Simulation summary

We ran HSEsol on FeRh$_4$Ge$_3$ (iron rhodium germanide) in P4/mmm (remark: another spin order may be lower) and found that its total spin moment is 4.27 μB per formula unit.
We ran r2SCAN meta-GGA on Ti$_3$Fe$_3$CN$_5$ in P3m1 (remark: another spin order may be lower) and found that its total magnetic moment is 6.64 μB per formula unit.
When intermetallic Sc$_3$Zr$_2$TiCo$_6$ in Cmmm is calculated with DFT (PBEsol) (remark: another spin order may be lower), the net moment is 2.76 μB per formula unit.
We ran r2SCAN meta-GGA on CaCo3C in Pm-3m and found that its net magnetic moment per formula unit is 0.00 μB.
When intermetallic FePd$_5$Cu$_6$ in Immm is calculated with r2SCAN meta-GGA, the net moment per formula unit is 4.17 μB.
When SrNi$_2$(AsO$_4$)$_2$·2H$_2$O in C2/m is calculated with r2SCAN+U, the total spin moment is 0.00 μB per formula unit.
When Ba2Ni3Fe8Sb2O22 in C2/m is calculated with r2SCAN+U, the magnetic moment is 18.00 μB per formula unit.
When CoZnOSe in P3m1 is calculated with LDA+U (remark: another spin order may be lower), the magnetic moment is 2.93 μB/formula unit.
When Bi$_2$ZnZrO$_6$ (bismuth zinc zirconium oxide) in Pc is calculated with r2SCAN+rVV10, the magnetic moment is 0.00 μB per formula unit.
When MnNb$_{17}$O$_{18}$ (manganese niobium oxide) in Pmmm is calculated with r2SCAN meta-GGA, the net magnetic moment per formula unit is 0.00 μB.
When intermetallic Fe$_3$Ni$_2$ in C2/m is calculated with DFT-LDA, the magnetic moment is 9.04 μB per formula unit.
We ran r2SCAN meta-GGA on intermetallic NiZnAl$_2$ in P4/mmm and found that its total spin moment is 0.00 μB/formula unit.
We ran r2SCAN meta-GGA on LaZrPd6 in P4/mmm and found that its net magnetic moment per formula unit is 0.00 μB.
We ran r2SCAN meta-GGA on Pd$_3$Bi$_2$S$_2$ (palladium bismuth sulfide) in I2$_1$3 and found that its net magnetic moment is 0.00 μB per formula unit.
When intermetallic Mn$_2$CoGa in F$\bar{4}$3m is calculated with AM05, the net moment is 6.75 μB/formula unit.
When AgSbSe in P$\bar{1}$ is calculated with r2SCAN+rVV10, the magnetic moment per formula unit is 0.00 μB.
When GeSiTe$_3$ in P2$_1$/c is calculated with r2SCAN meta-GGA, the magnetic moment is 0.00 μB per formula unit.
We ran DFT (PBEsol) on Na9O3(PO4) in P-4m2 and found that its net moment is 0.00 μB per formula unit.
When UAsTe in I4/mmm is calculated with r2SCAN meta-GGA (remark: the magnetic order is undecided), the net magnetic moment is 2.41 μB/formula unit.
We ran r2SCAN+rVV10 on Cs2CuO2 in Ibam (remark: the magnetic order is undecided) and found that its magnetic moment is 1.0 μB/formula unit.
We ran r2SCAN meta-GGA on Pr$_4$Te$_3$I in I4/mmm (remark: 4f moments left out) and found that its net moment is 0.00 μB per formula unit.
We ran vdW-DF-cx on BiThTe (bismuth thorium telluride) in P4/nmm and found that its magnetic moment per formula unit is 0.00 μB.
We ran r2SCAN+U+rVV10 on Ag$_2$CoBr$_4$ (silver cobalt bromide) in I$\bar{4}$2m and found that its net magnetic moment is 0.00 μB per formula unit.
We ran vdW-DF-cx on Rb$_4$RuO$_4$ (rubidium ruthenium oxide) in C2/m (remark: other calculations of this phase find no net moment) and found that its total magnetic moment is 2.00 μB/formula unit.
We ran HSE06 hybrid DFT on RbTeO$_3$ in Fm$\bar{3}$m and found that its net magnetic moment is 0.00 μB/formula unit.
When intermetallic LiCo$_3$Ga$_4$ in Pmmm is calculated with r2SCAN meta-GGA, the magnetic moment is 0.00 μB/formula unit.
We ran DFT (PBEsol) on intermetallic Rh$_4$NiCu in P3m1 (remark: another spin order may be lower) and found that its total magnetic moment per formula unit is 1.4 μB.
We ran DFT-LDA on Pr$_2$S$_2$Te in I4/mmm (remark: another spin order may be lower) and found that its total magnetic moment is 4.0 μB per formula unit.
We ran r2SCANh on BaCdO$_2$ (barium cadmium oxide) in P3$_1$21 and found that its total spin moment per formula unit is 0.00 μB.
We ran r2SCAN meta-GGA on intermetallic LaIr$_2$Zn$_2$ in I4/mmm and found that its magnetic moment is 0.00 μB per formula unit.
When Sr$_2$W$_2$N$_5$ (strontium tungsten nitride) in C2/m is calculated with r2SCAN meta-GGA, the net magnetic moment per formula unit is 0.00 μB.
We ran DFT (PBE) on FeNiP (iron nickel phosphide) in Pnma and found that its net magnetic moment per formula unit is 0.00 μB.